Calculations on orthorhombic intermetallic SrCa14Y (Amm2) with r²SCAN yield a ΔE_hull of 30 meV atom⁻¹, a cohesive energy of 2.16 eV/atom, a total DOS at the Fermi energy of 0.76 per eV per atom, an unrenormalized Sommerfeld coefficient γ0 of 28.8 mJ/(mol K²) and a density of 1.77 g cm⁻³.
With r²SCAN, we obtain for Y6Pt5Cu (Immm) a ΔE_hull of 70 meV atom⁻¹, a cohesive energy of 5.86 eV/atom, a total DOS at the Fermi energy of 0.58 per eV per atom, an unrenormalized Sommerfeld coefficient γ0 of 16.4 mJ/(mol K²), a density of 10.32 g cm⁻³ and a formation energy E_f calculated with spin–orbit coupling (SOC) of -1.087 eV/atom.
Calculations on TiMo4 (R-3m) with r²SCAN yield a ΔE_hull of 0.0 meV atom⁻¹, a cohesive energy of 5.58 eV/atom, a total DOS at the Fermi energy of 0.46 per eV per atom, an unrenormalized Sommerfeld coefficient γ0 of 5.40 mJ/(mol K²) and a density of 9.19 g cm⁻³.
Calculations on ZrTiAl (Cmcm) with r²SCAN yield a ΔE_hull of 43 meV atom⁻¹, a cohesive energy of 5.01 eV/atom, a total DOS at the Fermi energy of 0.61 per eV per atom, an unrenormalized Sommerfeld coefficient γ0 of 4.29 mJ/(mol K²) and a density of 4.93 g cm⁻³.
With r²SCAN, we obtain for rhombohedral Sc2AsTe (R-3m) a ΔE_hull of 38 meV atom⁻¹, a cohesive energy of 4.81 eV/atom, a total DOS at the Fermi energy of 0.47 per eV per atom, an unrenormalized Sommerfeld coefficient γ0 of 4.44 mJ/(mol K²), a density of 5.29 g cm⁻³ and a formation energy E_f calculated with spin–orbit coupling (SOC) of -1.505 eV/atom.
With r²SCAN, we obtain for monoclinic intermetallic Y3In3Al (C2/m) a ΔE_hull of 30 meV atom⁻¹, a cohesive energy of 3.89 eV/atom, a total DOS at the Fermi energy of 0.53 per eV per atom, an unrenormalized Sommerfeld coefficient γ0 of 8.75 mJ/(mol K²) and a density of 5.80 g cm⁻³.
Calculations on Mg2Hf3Pt3 (P63/mcm) with r²SCAN yield a ΔE_hull of 0.0 meV atom⁻¹, a cohesive energy of 5.90 eV/atom, a total DOS at the Fermi energy of 0.54 per eV per atom, an unrenormalized Sommerfeld coefficient γ0 of 10.24 mJ/(mol K²), a density of 13.25 g cm⁻³ and a formation energy E_f calculated with spin–orbit coupling (SOC) of -0.952 eV/atom.
Calculations on Sc3Co2Cd (P4/mmm) with r²SCAN yield a ΔE_hull of 0.0 meV atom⁻¹, a cohesive energy of 4.11 eV/atom, a total DOS at the Fermi energy of 0.45 per eV per atom, an unrenormalized Sommerfeld coefficient γ0 of 6.36 mJ/(mol K²) and a density of 5.70 g cm⁻³.
Calculations on NiAs-type NbS with r²SCAN yield a ΔE_hull of 79 meV atom⁻¹, a cohesive energy of 5.77 eV/atom, a total DOS at the Fermi energy of 0.68 per eV per atom, an unrenormalized Sommerfeld coefficient γ0 of 3.20 mJ/(mol K²) and a density of 6.65 g cm⁻³.
With r²SCAN, we obtain for hexagonal Nb3AuC2 (niobium gold carbide) (P63/mmc) a ΔE_hull of 43 meV atom⁻¹, a cohesive energy of 6.84 eV/atom, a total DOS at the Fermi energy of 0.40 per eV per atom, an unrenormalized Sommerfeld coefficient γ0 of 5.70 mJ/(mol K²), a density of 9.99 g cm⁻³ and a formation energy E_f calculated with spin–orbit coupling (SOC) of -0.527 eV/atom.
Calculations on orthorhombic intermetallic BaZnIn2Sn (Imm2) with r²SCAN yield a ΔE_hull of 21 meV atom⁻¹, a cohesive energy of 2.78 eV/atom, a total DOS at the Fermi energy of 0.27 per eV per atom, an unrenormalized Sommerfeld coefficient γ0 of 3.15 mJ/(mol K²), a density of 6.59 g cm⁻³ and a formation energy E_f calculated with spin–orbit coupling (SOC) of -0.472 eV/atom.
With r²SCAN, we obtain for Zr2Cu2Au (P4/mbm) a ΔE_hull of 22 meV atom⁻¹, a cohesive energy of 4.85 eV/atom, a total DOS at the Fermi energy of 0.91 per eV per atom, an unrenormalized Sommerfeld coefficient γ0 of 10.75 mJ/(mol K²), a density of 9.85 g cm⁻³ and a formation energy E_f calculated with spin–orbit coupling (SOC) of -0.344 eV/atom.
With r²SCAN, we obtain for tetragonal FePt5P (iron platinum phosphide) (P4/mmm) a ΔE_hull of 0.0 meV atom⁻¹, a cohesive energy of 5.61 eV/atom, a total DOS at the Fermi energy of 0.27 per eV per atom, an unrenormalized Sommerfeld coefficient γ0 of 4.48 mJ/(mol K²), a density of 16.86 g cm⁻³ and a formation energy E_f calculated with spin–orbit coupling (SOC) of -0.370 eV/atom.
Calculations on tetragonal La2Pt3ZnGe4 (lanthanum platinum zinc germanide) (P-4m2) with r²SCAN yield a ΔE_hull of 0.0 meV atom⁻¹, a cohesive energy of 5.14 eV/atom, a total DOS at the Fermi energy of 0.36 per eV per atom, an unrenormalized Sommerfeld coefficient γ0 of 8.5 mJ/(mol K²), a density of 10.39 g cm⁻³ and a formation energy E_f calculated with spin–orbit coupling (SOC) of -0.945 eV/atom.
Calculations on Sr2AgZn3Ge4 (P-4m2) with r²SCAN yield a ΔE_hull of 26 meV atom⁻¹, a cohesive energy of 3.02 eV/atom, a total DOS at the Fermi energy of 0.29 per eV per atom, an unrenormalized Sommerfeld coefficient γ0 of 6.7 mJ/(mol K²) and a density of 6.21 g cm⁻³.
Calculations on monoclinic intermetallic La8Co3Au2 (C2/m) with r²SCAN yield a ΔE_hull of 114 meV atom⁻¹, a cohesive energy of 4.25 eV/atom, a total DOS at the Fermi energy of 0.94 per eV per atom, an unrenormalized Sommerfeld coefficient γ0 of 29.0 mJ/(mol K²), a density of 6.88 g cm⁻³ and a formation energy E_f calculated with spin–orbit coupling (SOC) of -0.217 eV/atom.
With r²SCAN, we obtain for filled skutterudite Co4SnSb12 a ΔE_hull of 86 meV atom⁻¹, a cohesive energy of 3.15 eV/atom, a total DOS at the Fermi energy of 0.36 per eV per atom, an unrenormalized Sommerfeld coefficient γ0 of 14.4 mJ/(mol K²), a density of 7.90 g cm⁻³ and a formation energy E_f calculated with spin–orbit coupling (SOC) of -0.045 eV/atom.
With r²SCAN, we obtain for hexagonal Sr2PdAuP2 (strontium palladium gold phosphide) (P-6m2) a ΔE_hull of 0.0 meV atom⁻¹, a cohesive energy of 4.08 eV/atom, a total DOS at the Fermi energy of 0.18 per eV per atom, an unrenormalized Sommerfeld coefficient γ0 of 2.58 mJ/(mol K²), a density of 6.63 g cm⁻³ and a formation energy E_f calculated with spin–orbit coupling (SOC) of -1.101 eV/atom.
With r²SCAN, we obtain for InGa3 (Cmcm) a ΔE_hull of 75 meV atom⁻¹, a cohesive energy of 2.65 eV/atom, a total DOS at the Fermi energy of 0.34 per eV per atom, an unrenormalized Sommerfeld coefficient γ0 of 3.24 mJ/(mol K²) and a density of 6.60 g cm⁻³.
Calculations on monoclinic intermetallic SrIr2In2 (P21/m) with r²SCAN yield a ΔE_hull of 56 meV atom⁻¹, a cohesive energy of 4.54 eV/atom, a total DOS at the Fermi energy of 0.49 per eV per atom, an unrenormalized Sommerfeld coefficient γ0 of 5.75 mJ/(mol K²), a density of 10.23 g cm⁻³ and a formation energy E_f calculated with spin–orbit coupling (SOC) of -0.354 eV/atom.
Calculations on monoclinic intermetallic Y2Pt2In3 (C2/m) with r²SCAN yield a ΔE_hull of 76 meV atom⁻¹, a cohesive energy of 4.74 eV/atom, a total DOS at the Fermi energy of 0.71 per eV per atom, an unrenormalized Sommerfeld coefficient γ0 of 11.76 mJ/(mol K²), a density of 9.77 g cm⁻³ and a formation energy E_f calculated with spin–orbit coupling (SOC) of -0.902 eV/atom.
Calculations on orthorhombic SrLaRu2O6 (strontium lanthanum ruthenium oxide) (Pmn21) with r²SCAN yield a ΔE_hull of 16 meV atom⁻¹, a cohesive energy of 5.76 eV/atom, a total DOS at the Fermi energy of 0.34 per eV per atom, an unrenormalized Sommerfeld coefficient γ0 of 7.9 mJ/(mol K²) and a density of 7.08 g cm⁻³.
Calculations on TaMn4Zn (F-43m) with r²SCAN yield a ΔE_hull of 152 meV atom⁻¹, a cohesive energy of 3.66 eV/atom, a total DOS at the Fermi energy of 0.53 per eV per atom, an unrenormalized Sommerfeld coefficient γ0 of 7.50 mJ/(mol K²), a density of 9.67 g cm⁻³ and a formation energy E_f calculated with spin–orbit coupling (SOC) of 0.061 eV/atom.
With r²SCAN, we obtain for tetragonal intermetallic HfCo2Zn (P4/mmm) a ΔE_hull of 15 meV atom⁻¹, a cohesive energy of 4.55 eV/atom, a total DOS at the Fermi energy of 0.28 per eV per atom, an unrenormalized Sommerfeld coefficient γ0 of 2.64 mJ/(mol K²), a density of 10.88 g cm⁻³ and a formation energy E_f calculated with spin–orbit coupling (SOC) of -0.238 eV/atom.
With r²SCAN, we obtain for rhombohedral Hf4C3N (R-3m) a ΔE_hull of 8 meV atom⁻¹, a cohesive energy of 7.98 eV/atom, a total DOS at the Fermi energy of 0.14 per eV per atom, an unrenormalized Sommerfeld coefficient γ0 of 2.64 mJ/(mol K²), a density of 12.89 g cm⁻³ and a formation energy E_f calculated with spin–orbit coupling (SOC) of -1.339 eV/atom.
With r2SCAN+rVV10, we obtain for orthorhombic AgInSbSe4 (Imma) a ΔE_hull of 38 meV atom⁻¹, a cohesive energy of 3.13 eV/atom, a total DOS at the Fermi energy of 0.36 per eV per atom, an unrenormalized Sommerfeld coefficient γ0 of 5.95 mJ/(mol K²), a density of 5.97 g cm⁻³ and a formation energy E_f calculated with spin–orbit coupling (SOC) of -0.347 eV/atom.
Calculations on tetragonal intermetallic SrGaAl3 (I4mm) with r²SCAN yield a ΔE_hull of 0.0 meV atom⁻¹, a cohesive energy of 3.43 eV/atom, a total DOS at the Fermi energy of 0.27 per eV per atom, an unrenormalized Sommerfeld coefficient γ0 of 3.15 mJ/(mol K²) and a density of 3.68 g cm⁻³.
Calculations on monoclinic intermetallic SrLa8Co2 (C2/m) with r²SCAN yield a ΔE_hull of 86 meV atom⁻¹, a cohesive energy of 3.84 eV/atom, a total DOS at the Fermi energy of 0.90 per eV per atom, an unrenormalized Sommerfeld coefficient γ0 of 23.3 mJ/(mol K²) and a density of 5.97 g cm⁻³.
Calculations on Rh2PtAl (Cmmm) with r²SCAN yield a ΔE_hull of 74 meV atom⁻¹, a cohesive energy of 5.60 eV/atom, a total DOS at the Fermi energy of 0.70 per eV per atom, an unrenormalized Sommerfeld coefficient γ0 of 6.60 mJ/(mol K²), a density of 12.66 g cm⁻³ and a formation energy E_f calculated with spin–orbit coupling (SOC) of -0.559 eV/atom.
With r²SCAN, we obtain for ScAu2Zn2Ga (P-3m1) a ΔE_hull of 66 meV atom⁻¹, a cohesive energy of 3.21 eV/atom, a total DOS at the Fermi energy of 0.34 per eV per atom, an unrenormalized Sommerfeld coefficient γ0 of 4.74 mJ/(mol K²), a density of 10.47 g cm⁻³ and a formation energy E_f calculated with spin–orbit coupling (SOC) of -0.452 eV/atom.
Calculations on Ca2InBi5 (Cmmm) with r2SCAN+rVV10 yield a ΔE_hull of 83 meV atom⁻¹, a cohesive energy of 2.90 eV/atom, a total DOS at the Fermi energy of 0.56 per eV per atom, an unrenormalized Sommerfeld coefficient γ0 of 10.64 mJ/(mol K²), a density of 8.75 g cm⁻³ and a formation energy E_f calculated with spin–orbit coupling (SOC) of -0.437 eV/atom.
Calculations on orthorhombic intermetallic Ta3FeRu2 (Cmmm) with r²SCAN yield a ΔE_hull of 23 meV atom⁻¹, a cohesive energy of 7.15 eV/atom, a total DOS at the Fermi energy of 0.41 per eV per atom, an unrenormalized Sommerfeld coefficient γ0 of 5.76 mJ/(mol K²), a density of 14.44 g cm⁻³ and a formation energy E_f calculated with spin–orbit coupling (SOC) of -0.311 eV/atom.